Simulation summary

DFT (r2SCAN) predicts that Ca2MgO3 (P-3m1) has a unit cell volume of 73.83 Å³, a number of formula units Z of 1 and a volume per atom of 12.31 Å³.
hybrid DFT (HSE06) gives CuZn2AlS4 (I-4) a unit cell volume (Z = 2) of 308.6 Å³ and a volume per atom of 19.29 Å³.
DFT (r2SCAN) gives WP (P-6m2) a unit cell volume (Z = 1) of 28.92 Å³.
DFT (r2SCAN) gives Cs2RbYH6 (cesium rubidium yttrium hydride) (#225) a unit cell volume of 946.8 Å³, a number of formula units Z of 4 and a volume per atom of 23.67 Å³.
rVV10 predicts that MoTa2S5Se (#8) has a unit cell volume (Z = 2) of 357.8 Å³.
DFT (r2SCAN) predicts that alpha-MoZnO4 has a unit cell volume of 517.3 Å³ and a number of atoms in the cell of 36.
PET-MAD-S 1.6 (machine-learned potential) predicts that RbTl2NbSe4 (rubidium thallium niobium selenide) (#121) has a unit cell volume (16 atoms) of 525.3 Å³.
r2SCAN+rVV10 predicts that Ba2ThS6 (barium thorium sulfide) (#137) has a unit cell volume (Z = 2) of 484.2 Å³.
PET-OMat-S (machine-learned potential) gives Sc4Al3N7 (scandium aluminum nitride) (#160) a unit cell volume (hexagonal axes) of 428.7 Å³, a number of atoms in the cell of 42 and a volume per atom of 10.21 Å³.
MACE-MPA-0 (machine-learned potential) gives SrB2 (strontium boride) (#191) a unit cell volume of 41.67 Å³, a number of atoms in the cell of 3 and a volume per atom of 13.89 Å³.
hybrid DFT (HSE06) predicts that NbCu3S3Se (#160) has a unit cell volume (hexagonal axes) of 526.4 Å³ and a number of atoms in the cell of 24.
DFT (r2SCAN) gives YMnB4 (Pbam) a unit cell volume (Z = 4) of 233.3 Å³.